AM05 gives ordered HgS0.25Te0.75 (space group P-4m2, #115) (remark: doubtful: it includes the strain energy of another functional's geometry) an energy of formation of -0.13 eV/atom.
r²SCAN+U predicts that BaMnP2O7 (space group P-1, #2) has a mean field temperature of 11 K, a Curie Weiss temperature of -11 K, a magnon bandwidth of 1.2 meV, a fastest magnon speed of 0.92 km/s and a slowest magnon speed of 0.10 km/s.